DFT results

crystal, symmetry, system, theory, result, measured
Ca3Zn6Ga5, "Pmmn, no. 59", -, r2SCAN, energy above hull (E_hull) 38 meV/atom; atomisation energy per atom 2.47 eV per atom; total density of states (TDOS) at EF 0.27 per eV per atom; band-structure Sommerfeld coefficient γ_band 9.0 mJ/(mol K²); ρ_calc 5.54 g/cm³, -
HfGeH, "C2/m, no. 12", -, "r2SCAN, quasi-harmonic to first order, at constant pressure, with the electrons' part, if any", constant-pressure heat capacity Cp at 300 K computed with the r2SCAN functional 52.5 J/(mol K), -
Sr6RhPt, "Amm2, no. 38", -, r2SCAN+rVV10, energy above hull (E_hull) 18 meV/atom; atomisation energy per atom 3.28 eV per atom; total density of states (TDOS) at EF 0.60 per eV per atom; band-structure Sommerfeld coefficient γ_band 11.20 mJ/(mol K²); ρ_calc 4.62 g/cm³; DFT+SOC formation energy -0.315 eV per atom, -
La3IrNi2Zn3, "P-62m, no. 189", "(10-10) surface, 6.2 Å slab", PBEsol+DMFT, coefficient of the T-linear term in the electronic heat capacity 15.615 mJ/(mol K²), -
LaRhZnSi2, "I-4m2, no. 119", -, r2SCAN, energy above hull (E_hull) 34 meV/atom; atomisation energy per atom 4.83 eV per atom; total density of states (TDOS) at EF 0.44 per eV per atom; band-structure Sommerfeld coefficient γ_band 5.15 mJ/(mol K²); ρ_calc 6.77 g/cm³, -
CdInSbSe, "R3m, no. 160", -, PBEsol, lowest q = 0 optical phonon frequency ν_opt (minus sign if imaginary) 32.41 cm-1; directionally averaged linear coefficient of thermal expansion (CTE) at 300 K 6.386 ppm/°C; mean Gruneisen parameter ⟨γ⟩ (300 K) 0.686; Cp (300 K) 97.00 J/(mol K); standard entropy at 298.15 K 175.60 J/(mol K), -
Ti6PdPb, "Pm-3, no. 200", -, r2SCAN, lowest q = 0 optical phonon frequency ν_opt (minus sign if imaginary) 107.8 cm-1; directionally averaged linear coefficient of thermal expansion (CTE) at 300 K 10.20 ppm/°C; mean Gruneisen parameter ⟨γ⟩ (300 K) 1.708; Cp (300 K) 195.04 J/(mol K); standard entropy at 298.15 K 255.68 J/(mol K), -
MgVRh4Ga2, "P4/mmm, no. 123", -, r2SCAN, energy above hull (E_hull) 0.0 meV/atom; atomisation energy per atom 4.92 eV per atom; total density of states (TDOS) at EF 0.26 per eV per atom; band-structure Sommerfeld coefficient γ_band 4.88 mJ/(mol K²); ρ_calc 9.45 g/cm³, -
CuO, P42/mmc, -, r2SCAN, phonon entropy at 50 K 2.6 J/(mol K); phonon entropy at 100 K 10.2 J/(mol K); phonon entropy at 200 K 26.6 J/(mol K); phonon entropy at 298 K 40.8 J/(mol K); phonon entropy at 600 K 71.4 J/(mol K); phonon entropy at 1000 K 95.8 J/(mol K), CuO (C2/c): standard entropy 44 J/(mol K) (298 K)
Mg5Ag4Sn, "P4/mmm, no. 123", -, r2SCAN, energy above hull (E_hull) 34 meV/atom; atomisation energy per atom 2.51 eV per atom; total density of states (TDOS) at EF 0.27 per eV per atom; band-structure Sommerfeld coefficient γ_band 6.4 mJ/(mol K²); ρ_calc 5.83 g/cm³; DFT+SOC formation energy -0.177 eV per atom, -
Ni6Al5Ge, Cmmm, -, PBEsol+DMFT, coefficient of the T-linear term in the electronic heat capacity 10.86 mJ/(mol K²), -
SrFe2B6, Immm, -, r2SCAN, energy above hull (E_hull) 143 meV/atom; atomisation energy per atom 5.64 eV per atom; total density of states (TDOS) at EF 0.22 per eV per atom; band-structure Sommerfeld coefficient γ_band 4.68 mJ/(mol K²); ρ_calc 5.23 g/cm³, -
Sr3Rh2Bi4, "C2/m, no. 12", -, r2SCAN+rVV10, energy above hull (E_hull) 42 meV/atom; atomisation energy per atom 3.76 eV per atom; total density of states (TDOS) at EF 0.42 per eV per atom; band-structure Sommerfeld coefficient γ_band 9.00 mJ/(mol K²); ρ_calc 8.38 g/cm³; DFT+SOC formation energy -0.664 eV per atom, -
Nb2CrB2, P4/mbm, -, PBEsol+DMFT, coefficient of the T-linear term in the electronic heat capacity 4.165 mJ/(mol K²), -
Co8Pd, "I4/mmm, no. 139", -, r2SCAN, atomisation energy per atom 4.62 eV per atom; total density of states (TDOS) at EF 0.69 per eV per atom; band-structure Sommerfeld coefficient γ_band 14.67 mJ/(mol K²); ρ_calc 9.38 g/cm³, -
Sr2Pt3Ga4Al, "P-4m2, no. 115", -, r2SCAN, energy above hull (E_hull) 64 meV/atom; atomisation energy per atom 4.39 eV per atom; total density of states (TDOS) at EF 0.46 per eV per atom; band-structure Sommerfeld coefficient γ_band 10.7 mJ/(mol K²); ρ_calc 8.89 g/cm³; DFT+SOC formation energy -0.811 eV per atom, -